{"formula": "amorphous 42.9Nb2O5-47.1HfO2-10TeO2 (mol%)", "xc": "DFT (r2SCAN)", "remark": "a learned potential made the glass", "static relative permittivity ε_r": 21.452}
{"formula": "amorphous 60.1TiO2-25.2Nb2O5-14.7Ta2O5 (mol%)", "xc": "DFT (r2SCAN)", "remark": "a learned potential made the glass", "static relative permittivity ε_r": 26.797}
{"formula": "amorphous Ge42S58", "xc": "DFT (r2SCAN)", "remark": "a learned potential made the glass", "static relative permittivity ε_r": 11.414}
{"formula": "amorphous 59SiO2-15.6Al2O3-25.4CaO (mol%)", "xc": "DFT (r2SCAN)", "remark": "a learned potential made the glass", "static relative permittivity ε_r": 7.02}
{"formula": "amorphous Si52B48 oxynitride with 21% N", "xc": "DFT (r2SCAN)", "remark": "a learned potential made the glass", "static relative permittivity ε_r": 4.044}
{"formula": "amorphous 62.1SiO2-19.3La2O3-18.6Al2O3 (mol%)", "xc": "DFT (r2SCAN)", "remark": "a learned potential made the glass", "static relative permittivity ε_r": 10.853}
{"formula": "amorphous 22La2O3-11GeO2-67.1TeO2 (mol%)", "xc": "DFT (r2SCAN)", "remark": "a learned potential made the glass", "static relative permittivity ε_r": 17.268}
{"formula": "amorphous 46.5In2O3-27.9WO3-8.5Al2O3-17.1HfO2 (mol%)", "xc": "DFT (r2SCAN)", "remark": "a learned potential made the glass", "static relative permittivity ε_r": 15.700}
{"formula": "amorphous 76.5SiO2-19.8B2O3-3.7P2O5 (mol%)", "xc": "DFT (r2SCAN)", "remark": "a learned potential made the glass", "static relative permittivity ε_r": 3.629}
{"formula": "amorphous Ta64Al19Hf17 oxide", "xc": "DFT (r2SCAN)", "remark": "a learned potential made the glass", "static relative permittivity ε_r": 15.587}
{"formula": "amorphous Si38C21N12H29 (ρ = 2.510 g/cm³)", "xc": "DFT (r2SCAN)", "remark": "a learned potential made the glass", "static relative permittivity ε_r": 8.464}
{"formula": "amorphous Ta78Zr22 oxide", "xc": "DFT (r2SCAN)", "remark": "a learned potential made the glass", "static relative permittivity ε_r": 19.353}
{"formula": "amorphous Y56Si44 oxynitride with 5% N", "xc": "DFT (r2SCAN)", "remark": "a learned potential made the glass", "static relative permittivity ε_r": 11.809}
{"formula": "amorphous 44.7SrO-37.6SiO2-17.6Al2O3 (mol%)", "xc": "DFT (r2SCAN)", "remark": "a learned potential made the glass", "static relative permittivity ε_r": 8.713}
{"formula": "amorphous Ge18Sb17Se65", "xc": "DFT (r2SCAN)", "remark": "a learned potential made the glass", "static relative permittivity ε_r": 13.099}
{"formula": "amorphous Hf0.71Si0.2Y0.09O0.782N0.782", "xc": "DFT (r2SCAN)", "remark": "a learned potential made the glass", "static relative permittivity ε_r": 21.2}
{"formula": "amorphous Si0.8Mg0.15B0.05O1.373N0.301", "xc": "DFT (r2SCAN)", "remark": "a learned potential made the glass", "static relative permittivity ε_r": 5.641}
{"formula": "amorphous 61HfO2-39ZrO2 (mol%)", "xc": "DFT (r2SCAN)", "remark": "a learned potential made the glass", "static relative permittivity ε_r": 20.588}
{"formula": "amorphous Zr47Mg30Ti23 oxide", "xc": "DFT (r2SCAN)", "remark": "a learned potential made the glass", "static relative permittivity ε_r": 19.792}
{"formula": "amorphous Si67Ge18Na15 oxide", "xc": "DFT (r2SCAN)", "remark": "a learned potential made the glass", "static relative permittivity ε_r": 5.157}
{"formula": "amorphous Ge18Te58Se24", "xc": "DFT (r2SCAN)", "remark": "a learned potential made the glass", "static relative permittivity ε_r": 19.494}
{"formula": "amorphous Si0.93B0.07O1.357N0.405", "xc": "DFT (r2SCAN)", "remark": "a learned potential made the glass", "static relative permittivity ε_r": 4.657}
{"formula": "amorphous 82.4ZnO-17.6In2O3 (mol%)", "xc": "DFT (r2SCAN)", "remark": "a learned potential made the glass", "static relative permittivity ε_r": 13.105}
{"formula": "amorphous 68.9SiO2-21.9BaO-9.3B2O3 (mol%)", "xc": "DFT (r2SCAN)", "remark": "a learned potential made the glass", "static relative permittivity ε_r": 6.517}
{"formula": "amorphous 39.9Ta2O5-55.1TiO2-5.1Al2O3 (mol%)", "xc": "DFT (r2SCAN)", "remark": "a learned potential made the glass", "static relative permittivity ε_r": 21.509}
{"formula": "amorphous Ge39Se50S11", "xc": "DFT (r2SCAN)", "remark": "a learned potential made the glass", "static relative permittivity ε_r": 10.823}
{"formula": "amorphous Ge39Te34S27", "xc": "DFT (r2SCAN)", "remark": "a learned potential made the glass", "static relative permittivity ε_r": 15.590}
{"formula": "amorphous 73.4ZnO-26.6Ga2O3 (mol%)", "xc": "DFT (r2SCAN)", "remark": "a learned potential made the glass", "static relative permittivity ε_r": 12.513}
{"formula": "amorphous Ge23In7S40Se30", "xc": "DFT (r2SCAN)", "remark": "a learned potential made the glass", "static relative permittivity ε_r": 8.390}
{"formula": "amorphous Si0.67Al0.28Sr0.05O0.622N0.792", "xc": "DFT (r2SCAN)", "remark": "a learned potential made the glass", "static relative permittivity ε_r": 8.303}
{"formula": "amorphous 81SiO2-19ZrO2 (mol%)", "xc": "DFT (r2SCAN)", "remark": "a learned potential made the glass", "static relative permittivity ε_r": 5.522}
{"formula": "amorphous Si71H29 at 2.056 g/cm³", "xc": "DFT (r2SCAN)", "remark": "a learned potential made the glass", "static relative permittivity ε_r": 11.501}